DFT results

monolayer h-BN on ZrC(100) was studied in r2SCAN+rVV10, where its unrelaxed work of separation W_sep equals 0.390 J/m^2, its interfacial spacing equals 3.418 Å, its contact work function equals 3.882 eV and its E_vac(with sheet) − E_vac(without sheet) equals -0.478 eV.

Y₄RuZn₃ (P4/mmm, #123) was studied in r2SCAN (remark: metallic, and in good metals electrons carry most of the heat), where its electronic thermal conductivity κe at 300 K estimated using the Wiedemann-Franz law equals 17 W m⁻¹ K⁻¹, its B/G ratio equals 1.93, its longitudinal sound velocity vL equals 4.50 km/s, its transverse elastic wave velocity vt equals 2.49 km/s, its average acoustic velocity equals 2.78 km/s, its characteristic Debye temperature Θ equals 295 K and its minimal lattice thermal conductivity (k_min) equals 0.67 W m⁻¹ K⁻¹.

Within r2SCAN+rVV10 with HSE06 band edges, Fd-3m ZnGa2O4(111) on P42/mmc PtS(110) is found to have a hole barrier from the film into the substrate of -1.72 eV and an electron barrier from the substrate into the film of 1.13 eV.

Within r2SCAN, Na₂Cu₂ZrS₄ (C2/m, #12) is found to have a stiffness matrix element C44 of 10.8 GPa, a stiffness matrix element C55 of 14.7 GPa, a stiffness matrix element C66 of 21.8 GPa, a stiffness matrix element C15 of 7.3 GPa, a stiffness matrix element C25 of 1.5 GPa and a stiffness matrix element C35 of -0.7 GPa.

Within r2SCAN, SrZnOTe (P2₁2₁2₁, #19) is found to have an electron effective mass me* along the c direction of 0.23 m₀, a me*[100] of 0.26 m₀ and an effective mass of electrons along the crystallographic b axis of 0.27 m₀.

Nb₂Se (C2/m, #12) was studied in r2SCAN, where its interband contribution to ε2 at 3 eV equals 16 and its interband contribution to ε2 at 5 eV equals 11.

Liᵢ in a-O₇₅W₂₅ (site-averaged value, EF = Ev, μ(Li) = E(bcc Li) per atom) was studied in r2SCAN (remark: the same calculation in HSE06 failed its lab check; a learned potential made the glass), where its defect formation enthalpy in charge state +1 equals -5.44 eV and its defect formation enthalpy in charge state 0 equals -2.89 eV.

Within r2SCAN+U shifted to the HSE06 gap, CeAc₂NiO₆ (C2/m, #12) is found to have a refractive index at 589 nm for light polarized along b of 2.12, a n (λ = 589 nm, E at 7° to a) of 2.14 and a refractive index at 589 nm nearly normal to the ab plane of 2.18.

BaZnGeSe4 (Ama2) (at 600 K) was studied in r2SCAN+rVV10, where its ω at 50% κph accumulation (100 nm grains) equals 35 cm⁻¹ and its ω at 90% κph accumulation (100 nm grains) equals 105 cm⁻¹.

Within HSE06, In₃SbTe₂ (Immm, #71) is found to have a theoretical E_gap of 0.00 eV.

Within r2SCAN+rVV10 with HSE06 band edges, the hexagonal AlN(10-10)/chalcopyrite CuBS₂(103) interface, coincidence cell 2 is found to have a hole barrier from the film into the substrate of -0.839 eV and an electron barrier from the substrate into the film of 2.07 eV.

Within LDA, ordered In₀.₅Sc₀.₅N (P-3m1, #164) (remark: doubtful) is found to have a mh* (harmonic average over directions) of 0.285 m₀.

WPd₄Au (Pmmm, #47) was studied in r2SCAN, where its mean net atomic charge of W from Bader analysis equals 0.98 e, its mean net atomic charge of Pd from Bader analysis equals -0.20 e and its mean net atomic charge of Au from Bader analysis equals -0.17 e.

Within r2SCAN, Sr2Zn2Ge (C2/m) is found to have a reflectance at 450 nm of 41 %, a reflectance at 550 nm of 46 %, a reflectance at 633 nm of 48 % and a reflectance at 650 nm of 48 %.

Within HSE06, K₂TlSbCl₆ (R3, #146) is found to have a theoretical E_gap of 3.39 eV.

Mg₃Pt₄Al₇ (C2/m, #12) was studied in r2SCAN, where its atomic volume equals 16.9 Å³ per atom.

Within r2SCAN, Au₇Zn₅ (C2/m, #12) is found to have an interband ε2 averaged over 800–2500 nm of 46.

Within r2SCAN+rVV10, La₂CuScTe₅ (Cmc2₁, #36) is found to have a band gap pressure coefficient of -23.3 meV/GPa, a theoretical volumetric deformation potential of the energy gap of 1.33 eV, a theoretical volume deformation potential of the minimum direct band gap of 1.33 eV and a bulk modulus B of 56.9 GPa.

Within PBEsol+DMFT at 600 K with a fixed double counting, NiPd₅ (P-3m1, #164) (double counting: fixed, bands: pbesol, kelvin: 600) is found to have a percentage of magnetic-ion-derived states at the poorer edge of the DMFT gap Eg, reported as 0 if Eg is zero or set by a wide band of 0.00 %.

Within r2SCAN+rVV10, CaCdSe₂(001) surface (P4/nmm, #129) is found to have a specific surface energy of 0.44 J/m^2.

Within r2SCAN+rVV10, La3HfBi5 (P63/mcm) is found to have a stiffness matrix element C11 of 106 GPa, a stiffness matrix element C12 of 44.3 GPa, a stiffness matrix element C13 of 33.0 GPa, a stiffness matrix element C33 of 113 GPa and a stiffness matrix element C44 of 31.1 GPa.

C₂₄H₃₂Br₆N₄Pb (P-1, #2) was studied in r2SCAN+rVV10, where its mean net atomic charge of N from Bader analysis equals -1.13 e, its mean net atomic charge of H from Bader analysis equals 0.20 e, its mean net atomic charge of Pb from Bader analysis equals 1.17 e, its mean net atomic charge of C from Bader analysis equals 0.05 e and its mean net atomic charge of Br from Bader analysis equals -0.70 e.

ordered LaGe₀.₇₅Si₀.₂₅ (Pmm2, #25) was studied in r2SCAN, where its stiffness matrix element C44 equals 38.9 GPa, its stiffness matrix element C55 equals 31.3 GPa and its stiffness matrix element C66 equals 72.8 GPa.

Within r2SCAN+rVV10 with HSE06 band edges, a vertical In2Se3-oct/MoO₃ heterostructure of monolayers (remark: unreliable, as it has next to no gap) is found to have an electron barrier from the bottom layer into the top layer of 1.01 eV.

Within r2SCAN, Sm₃FeAlS₇(10-10) surface (P6₃, #173) (outermost layer a half layer of Fe, subsurface 2 S) is found to have a specific surface energy of 0.63 J/m^2.

Within r2SCAN+rVV10, In₂Bi (I4/mmm, #139) is found to have a mean net atomic charge of In from Bader analysis of 0.12 e and a mean net atomic charge of Bi from Bader analysis of -0.24 e.

Zr₆FeGe₂ (P-62m, #189) was studied in r2SCAN, where its magnetic moment per atom equals 0.32 μB/atom.

Within HSE06 with spin–orbit coupling, conduction-band electrons in BaCuN (C2/c, #15) is found to have a maximum power factor per unit relaxation time (PF/τ) at 300 K of 2.3 ×10¹⁰ W/(m K² s), a maximum power factor per unit relaxation time (PF/τ) at 600 K of 6.0 ×10¹⁰ W/(m K² s) and a maximum power factor per unit relaxation time (PF/τ) at 900 K of 11 ×10¹⁰ W/(m K² s).

Fe₂Si (P-3m1, #164) was studied in r2SCAN, where its root-mean-square displacement of Fe along one axis at 0 K equals 0.036 Å and its root-mean-square displacement of Si along one axis at 0 K equals 0.045 Å.

AsSe₂ (C2/m, #12) was studied in r2SCAN+rVV10, where its mean net atomic charge of As from Bader analysis equals 0.63 e and its mean net atomic charge of Se from Bader analysis equals -0.32 e.

Within HSE06, antiperovskite Ni₃ZnC (biaxially strained by +0.8% in the (001) plane) is found to have a softest optical mode frequency at q = 0 (negative if unstable) of 146.6 cm⁻¹.

Pd4Ag5 (Immm) (+3% biaxial strain in the (100) plane, other dimensions held) was studied in PET-MAD-S 1.6 (machine-learned potential), where its E(ε) − E(0) equals 20.42 meV/atom and its mean in-plane stress σ∥ (positive = tensile) equals 6.234 GPa.